Computed values

| Crystal | Symmetry | System | Method | Result | measured |
|---|---|---|---|---|---|
| white tin (Sn) | - | at 1.5 GPa | GFN1-xTB (tight binding) | lowest Γ-point phonon frequency excluding acoustic modes (imaginary reported as negative) -55.62 1/cm | - |
| ZrVGe2 | No. 123 | - | SevenNet-l3i5 (machine-learned potential) | lowest Γ-point phonon frequency excluding acoustic modes (imaginary reported as negative) -75.95 1/cm | - |
| CsH2PO4 | No. 43 | - | r2SCAN+rVV10 | crystal density 3.32 g/cm^3; energy above the lowest-energy combination of other phases -12 meV per atom; energy of cohesion 4.55 eV per atom | CsH2PO4 (monoclinic, P21/m): density 3.2 g/cm³ |
| BaThO3 | No. 74 | - | r2SCANh | calculated bandgap energy 5.02 eV | - |
| Li2BeZnAs2 | No. 115 | - | r2SCAN | average volume per atom 16.0 Å3/atom | - |
| KReO4 | No. 88 | - | PBE | modulus of rigidity 10 GPa; Young's modulus E 25 GPa | - |
| Y3O4I | Cmcm | - | r2SCAN | energy gain upon hole self-trapping 0.47 eV; STH level depth 1.28 eV | - |
| NaNbO3 | R3c | - | the Bethe-Salpeter equation (on r2SCAN's bands) | S_1 exciton binding energy (BSE) 0.662 eV; energy of the first non-dark singlet exciton relative to the lowest singlet 196 meV; singlet–triplet energy gap ΔE_ST 155.0 meV | - |
| Co3Si | No. 225 | double counting: fixed, kelvin: 600 | PBEsol+DMFT at 600 K with a fixed double counting, paramagnetic | DMFT-calculated electronic gap of the paramagnet 0.0 eV; largest long-time local moment (z component, paramagnetic DMFT) 1.6 μ_B; highest DMFT-calculated instantaneous local moment along the quantization axis 1.86 μ_B | Co3Si (phase not stated): band gap 0 eV (metallic, no gap) |
| Li3Ge4Br11 | No. 2 | - | r2SCAN+D4 | crystal density 3.83 g/cm^3; energy above the lowest-energy combination of other phases 25 meV per atom | - |
| Rb3SnP3S8 | No. 63 | - | HSE06 | calculated smallest valence-to-conduction band separation at the same k-point 2.41 eV | - |
| Li3Sc3AlGe2 | No. 189 | - | isotropic Eliashberg theory in PBEsol | isotropic Eliashberg T_c 0.0 K | - |